Computed values

When MnRu<sub>2</sub>Si [No. 123] is calculated with r2SCAN, the net moment per formula unit is 3.0 μB.
When Gd2Co7-type Ni<sub>7</sub>La<sub>2</sub> is calculated with r2SCAN+rVV10, the net moment per formula unit is 1.35 μB.
When La<sub>3</sub>C<sub>4</sub>N<sub>8</sub>I [No. 11] is calculated with r2SCAN+rVV10, the net magnetic moment is 0.00 μB per formula unit.
We ran PBE on MnNb [No. 65] (remark: another spin order may be lower) and found that its magnetic moment is 0.81 μB per formula unit.
When SiAsN<sub>3</sub> [No. 4] is calculated with r2SCAN+rVV10, the total magnetic moment is 0.00 μB per formula unit.
We ran PBEsol on Ta2MnAu9 [P4/mmm] (remark: doubtful; another spin order may be lower) and found that its net moment is 4.76 μB per formula unit.
When CoMo<sub>2</sub>B<sub>4</sub> [No. 71] is calculated with r2SCAN, the magnetic moment per formula unit is 0.00 μB.
When Ti<sub>23</sub>N<sub>30</sub> [No. 12] is calculated with r2SCAN, the net magnetic moment is 0.00 μB/formula unit.
We ran r2SCAN+rVV10 on AuTlS<sub>2</sub> [No. 14] and found that its net moment per formula unit is 0.00 μB.
When MgNa<sub>2</sub>Si [No. 194] is calculated with r2SCAN, the net moment per formula unit is 0.00 μB.
We ran PBE on TiRuO4 [Cmmm] (remark: other calculations of this phase find no net moment) and found that its total magnetic moment per formula unit is 1.36 μB.
When SeOF2 [Ama2] is calculated with r2SCAN, the total spin moment is 0.00 μB per formula unit.
We ran r2SCAN on HfMgSi<sub>2</sub>Te<sub>6</sub> [No. 146] and found that its magnetic moment is 0.00 μB/formula unit.
When CoFe<sub>6</sub>Ge [No. 123] is calculated with v2-sregTM, the magnetic moment is 15.68 μB/formula unit.
When Sm<sub>3</sub>LaN<sub>4</sub> [No. 221] is calculated with HISS (remark: another spin order may be lower), the total spin moment is 15.00 μB/formula unit.
When Mg<sub>5</sub>SeS<sub>4</sub> [No. 139] is calculated with r2SCAN, the magnetic moment per formula unit is 0.00 μB.
We ran r2SCAN on Ta<sub>8</sub>C<sub>6</sub>N<sub>3</sub> [No. 162] and found that its total magnetic moment per formula unit is 0.00 μB.
When perovskite CrGdO<sub>3</sub> is calculated with r2SCAN+U, the net moment per formula unit is 0.00 μB.
We ran r2SCAN+rVV10 on PdCs<sub>4</sub> [No. 63] (remark: the magnetic order is undecided) and found that its total spin moment is 0.33 μB per formula unit.
When rhombohedral V<sub>2</sub>O<sub>3</sub> is calculated with PBE (remark: other calculations of this phase find no net moment), the magnetic moment per formula unit is 2.25 μB.
When HgAu<sub>3</sub>Pd<sub>3</sub>Ho [No. 166] is calculated with vdW-DF3-opt2 (remark: 4f moments left out), the magnetic moment per formula unit is 0.00 μB.
We ran r2SCAN+rVV10 on WHgSe<sub>2</sub> [No. 194] and found that its total magnetic moment is 0.00 μB per formula unit.
We ran r2SCAN on rhombohedral BaCN<sub>2</sub> and found that its net magnetic moment is 0.00 μB per formula unit.
We ran r2SCAN+rVV10 on Ra(NO3)2 [P-1] and found that its total spin moment per formula unit is 0.00 μB.